DFT results

Ag2LaCaO4 (#123), wavelength: 633, thickness: 10
functional: PBEsol, for the best-conducting or the mean polarisation
lowest plasmon energy for the most conductive or the average polarisation: 1.80 eV
interband onset energy (interband ε₂ = 1, best-conducting or average polarisation): 2.28 eV

GaPtMn (#216)
functional: r2SCAN, for the best-conducting or the mean polarisation
remark: above a zero of ε1 at 2.18 eV that is too damped to count
lowest plasmon energy for the most conductive or the average polarisation: 14.09 eV

HfK2Te2Cl (#164)
functional: r2SCAN+rVV10, for the best-conducting or the mean polarisation
remark: above a zero of ε1 at 1.24 eV that is too damped to count
lowest plasmon energy for the most conductive or the average polarisation: 10.03 eV

In5Co2Zr4 (#10), wavelength: 555, thickness: 200
functional: PBEsol, for the best-conducting or the mean polarisation
remark: above a zero of ε1 at 1.13 eV that is too damped to count
lowest plasmon energy for the most conductive or the average polarisation: 13.73 eV

C14 Mn2Ti
functional: r2SCAN, for the best-conducting or the mean polarisation
remark: above a zero of ε1 at 0.39 eV that is too damped to count
lowest plasmon energy for the most conductive or the average polarisation: 16.25 eV

Sn3Sr5 (#193), wavelength: 633, thickness: 10
functional: r2SCAN, for the best-conducting or the mean polarisation
remark: above a zero of ε1 at 0.19 eV that is too damped to count
lowest plasmon energy for the most conductive or the average polarisation: 10.25 eV

V4C3 (#65)
functional: r2SCAN, for the best-conducting or the mean polarisation
remark: above a zero of ε1 at 1.26 eV that is too damped to count
lowest plasmon energy for the most conductive or the average polarisation: 12.99 eV

ZrW7 (P4/mmm)
functional: r2SCAN, for the best-conducting or the mean polarisation
remark: above a zero of ε1 at 2.21 eV that is too damped to count
lowest plasmon energy for the most conductive or the average polarisation: 15.45 eV